First-principles data

formula; symmetry; method; result
Na1 Te3 V1; C2221; DFT-r2SCAN; formation energy per atom -0.47 eV per atom
K(110) on RuSi(110); -; r2SCAN+rVV10; "separation work 1.25 J/m^2; metal–substrate work of adhesion W_a (not exceeding 2σ_metal) 0.26 J/m^2; wetting angle 0 deg; separation between the metal and substrate slabs 2.88 Å"